Simulation summary

trigonal CrO₆TeZn (P3̄1c) by r²SCAN => rms displacement of O along c at 298 K 0.077 angstrom, rms vibrational amplitude of oxygen in a direction perpendicular to c at 298 K 0.074 angstrom
rhombohedral MoS₂ (0001) on LiF (100) by r2SCAN+rVV10 => work of separation 0.30 J/m2, minimum distance across the interface d_min 2.97 angstrom, interfacial dipole energy 0.12 eV
cubic As₃B₄Si (P4̄3m), (221) face by r²SCAN => γ_surf 1.6 J/m2
hexagonal AgPSr (P6₃/mmc) by r2SCAN with spin–orbit coupling (remark: The undoped crystal's own electrons and holes change the coefficient by 10 μV/K or more up to 10¹⁸ per cm³ at 600 K and up to 10¹⁹ at 900 K, and the second set's often at heavier doping and lower temperature too. Those values hang on the gap, and on giving electrons and holes the same relaxation time. r2SCAN usually makes a gap too narrow. HSE06 gives these bands a gap of 0.89 eV) => intrinsic thermopower at room temperature 452 μV K⁻¹, intrinsic thermopower at 600 K 256 μV K⁻¹, intrinsic thermopower at 900 K 174 μV K⁻¹
orthorhombic FePdPt₂ (Pmmm) by rVV10 => Debye temperature from elastic constants 286.5 K
hexagonal Co₃N, Be at infinite dilution by r²SCAN => ΔH_sol(Be) -0.39 eV, ΔH_sol(Be) at saturation 1.64 eV, lattice volume change per dissolved beryllium atom -2.4 Å3
Ta (110) contact on PrNbO₄ (010) by r2SCAN+rVV10 with HSE06 band edges (remark: this method failed a lab check: a barrier's change between two metals on one substrate; 4f levels left out) => n-type Schottky barrier height 0.48 eV, p-type Schottky barrier height 4.75 eV
trigonal Hf₃PtSe₈ (P3̄m1) by MS-B86bl (remark: doubtful: it includes the strain energy of another functional's geometry) => E_form -1.1 eV per atom
tetragonal Al₃GaSb₄ (I4̄2m) by HSE06 => calculated width of the largest electronic gap close to EF 1.434 eV, calculated energy of the lowest unoccupied state relative to the highest occupied state 1.434 eV
orthorhombic Al₄CO₄ (Cmc2₁), +4.5% shear strain between [010] and [100] by evGW0@r2SCAN => energy at which optical absorption first reaches 10 per micrometre 7.158 eV, R(589 nm) 6.579 %, real refractive index (589 nm) 1.690, extinction coefficient k at 589 nm 0.000, real refractive index (193 nm) 1.986, extinction coefficient k at 193 nm 0.005; vs observed: unstrained Al4CO4 (orthorhombic): refractive index = 2.01 (at 589 nm, greatest principal value)
tetragonal Fe₄IrTi₅ (P4/mmm) by r²SCAN => Ti 3d partial density of states at the Fermi level per eV per Ti atom 0.37, Fe 3d partial density of states at the Fermi level per eV per Fe atom 0.62, Ir 5d partial density of states at the Fermi level per eV per Ir atom 0.17
rhombohedral BaTiO₃ (112̄0)/InN (112̄0) heterointerface by r2SCAN+rVV10 with HSE06 band edges => ΔEv (BaTiO₃ relative to InN) -2.08 eV, ΔEc (BaTiO₃ relative to InN) 0.90 eV
cubic CaO₁₂Pd₃Ti₄ (Im3̄) by r2SCAN with spin–orbit coupling (remark: The undoped crystal's own electrons and holes change the coefficient by 10 μV/K or more up to 10¹⁹ per cm³ at 600 K and up to 10²⁰ at 900 K, and the second set's often at heavier doping and lower temperature too. Those values, of which some even have their sign reversed, hang on the gap, and on giving electrons and holes the same relaxation time. r2SCAN usually makes a gap too narrow. HSE06 gives these bands a gap of 2.12 eV; The holes are so heavy that they may hop rather than move in bands, which the calculation assumes) => intrinsic thermopower at 600 K -519 μV K⁻¹, intrinsic thermopower at 900 K -401 μV K⁻¹
monoclinic AuI₄O₁₂Tl (C2) by r²SCAN => calculated energy band gap 2.2 eV
orthorhombic K₂O₇ThTi₂ (Cmc2₁) by r²SCAN => density 5.30 g/cm^3, E_hull (compound itself excluded from the hull) 10 meV per atom, E_coh per atom 6.29 eV per atom
monoclinic As₅BiSb₂Se₄Te₈ (Pm) by r2SCAN+D3(BJ) (remark: doubtful: the gap is so narrow that the bands may be inverted) => electron effective mass 0.16 m₀
triclinic Gd₃La₁₃O₂₄ (P1), Gd-155 Moessbauer spectrometry by r²SCAN => average Mössbauer isomer shift (IS) referenced to a source in a matrix of SmPd₃ 0.52 mm/s
trigonal AlB₂P₃ (P3m1) by r²SCAN => E_form -0.3 eV per atom
SrCr2SnO6 (R3) by r2SCAN+U => me* (∥ ab) 0.71 m₀, electron m* (∥ c) 0.70 m₀
C6H4INO (P21) by LDA (remark: doubtful: it includes the strain energy of another functional's geometry) => E_form 0.0 eV per atom
Sr3CaSb2S (Immm) by r2SCAN+rVV10 (remark: has imaginary modes) => phonon ω_min (imaginary modes negative) -44 cm-1, frequency of the highest phonon mode 407 cm-1, highest long-wavelength LO phonon frequency ωLO 407 cm-1
tetragonal GeS₂ (I4̄) by DD-r2SCANH with spin-orbit coupling => calculated energy band gap 4.9 eV; vs observed: GeS2 (amorphous): optical gap = 3.07 eV
hexagonal CeH₂PbRh (P6₃/mmc) by r²SCAN => plasma energy 3.19 eV, RMS Fermi velocity 2.94 ×10⁵ m/s, product of electrical resistivity ρ and carrier mean free path λ 15.6 ×10⁻¹⁶ Ω m², minimum plasma energy ħω_p 2.63 eV, maximum plasma frequency 4.09 eV, ρλ product along the best axis 9.25 ×10⁻¹⁶ Ω m²
triclinic C₅H₄N₂O₃Te₂ (P1̄) by rVV10 (remark: doubtful: the cell isn't fully relaxed) => E_form -0.3 eV per atom
rhombohedral BaO₂₄P₆Zr₄ (R3̄), antisite barium on the zirconium sublattice, site 6c at 0 0 0.15 by r2SCAN with HSE06 band edges (remark: further charges may be stable) => E_ZPL (electron capture, initial charge -1) 4.09 eV, lattice relaxation energy for electron capture by the -1 charge state 1.48 eV, ⟨ħω⟩ (e⁻ capture, initial q = -1) 91 meV, Huang–Rhys factor (lower bound) for electron capture in the -1 charge state 16.4, classical energy barrier to non-radiative electron capture by the defect in charge state -1 1.15 eV, photoluminescence peak energy for radiative recombination of a conduction-band electron with the defect in charge state -1 2.61 eV
trigonal Ge₂MgPd₂Th (P3̄m1) by r²SCAN => EFG Vzz (Th) -1.84 ×10²¹ V/m², Th quadrupolar asymmetry parameter ηQ 0.00, magnitude of e²qQ/h at the Th site 138 MHz, highest Th NQR frequency 41.5 MHz, EFG Vzz (Mg) 0.32 ×10²¹ V/m², Mg quadrupolar asymmetry parameter ηQ 0.00
monoclinic Cd₄Mg₂S₄SeTe (Cm) by MACE-MPA-0 (machine-learned potential) => V/N 28 Å3/atom
monoclinic Nb₃Ru₂Si₄Ta (Cm) by HSE06 => E_form -0.7 eV per atom
Ti4Ir3Pd (Pmma) by r²SCAN => avg. Bader charge (Ti) 1.50 e, avg. Bader charge (Ir) -1.65 e, avg. Bader charge (Pd) -1.04 e
monoclinic AlF₆Rb₃ (C2/m) by r²SCAN => electron effective mass in a direction tilted 2 degrees from the c axis 0.52 m₀, me* perpendicular to that axis 0.50 m₀
Sb₂Te (0001) on Bi₂Te₃ (0001) by r2SCAN+rVV10 => minimum distance across the interface d_min 3.57 angstrom
triclinic C₁₄H₁₀IN₃O₂ (P1̄) by r2SCAN+rVV10 => convex hull distance ΔE_hull 423 meV per atom, E_coh per atom 5.04 eV per atom, density 1.95 g/cm^3, DFT+SOC formation energy 0.056 eV per atom